Calculated properties

Crystal  Space group  Theory  Calculated single-spin-channel band gap [eV]
Pu$_2$Br$_4$Cl  #166  HSE  5.45